STeTi (R-3m) by rVV10 -> unit cell volume (hexagonal axes, Z = 6) 436.1 Å³
Ca7Ir3 (Im-3m) by DFT (r2SCAN) -> unit cell volume 1064 Å³, number of formula units Z 4
N6Ti5Zr (C2/m) by DFT (PBEsol) -> unit cell volume 234.2 Å³, number of atoms in the cell 24
MoSi2-type AlAu2 by hybrid DFT (HSE06) -> unit cell volume 98.36 Å³, number of formula units Z 2
PoY (Fm-3m) by DFT (PBEsol) -> unit cell volume (Z = 4) 244.6 Å³
Ga2InN3 (C2221) by DFT (PBEsol) -> unit cell volume (24 atoms) 303.0 Å³
LuO4W (P2/c) by r2SCAN+U -> unit cell volume (12 atoms) 141.4 Å³
FeLiSi (P21/m) by DFT (r2SCAN) -> unit cell volume (6 atoms) 81.42 Å³
BEu6Mg23 (Fm-3m) by PBE+U -> unit cell volume 3197 Å³, number of formula units Z 4
Hg2Pb3S3Te2 (I-4m2) by PET-MAD-S 1.6 (machine-learned potential) -> unit cell volume 712.8 Å³, number of atoms in the cell 20
Pb2AlNbO6 (P4/mmm) by DFT (PBE) -> unit cell volume 125.3 Å³, number of atoms in the cell 10, volume per atom 12.53 Å³
AlGaP2 (P3m1) by DFT (r2SCAN) -> unit cell volume 82.34 Å³, number of atoms in the cell 4
pentacopper silicide (P-62m) by DFT (PBEsol) -> unit cell volume 68.78 Å³, number of formula units Z 1, volume per atom 11.46 Å³
GeLaZn (I-4m2) by DFT (PBEsol) -> unit cell volume (12 atoms) 267.6 Å³, volume per atom 22.30 Å³
Ag3O5Rb12 (P321) by r2SCAN+rVV10 -> unit cell volume 557.0 Å³, number of atoms in the cell 20, volume per atom 27.85 Å³
D019 GaTi3 (P63/mmc) by PET-OMat-S (machine-learned potential) -> unit cell volume 130.9 Å³, number of formula units Z 2